formula	space group	method	Ho 5d orbital occupancy per atom	centre of gravity of the occupied Ho 5d states with respect to the Fermi energy [eV]	Sb 5s orbital occupancy per atom	centre of gravity of the occupied Sb 5s states with respect to the Fermi energy [eV]	Sb 5p orbital occupancy per atom	centre of gravity of the occupied Sb 5p states with respect to the Fermi energy [eV]
Ho4Sb3 (holmium antimonide)	#220	r2SCAN+rVV10	2.2	-2.47	1.5	-9.96	3.7	-3.19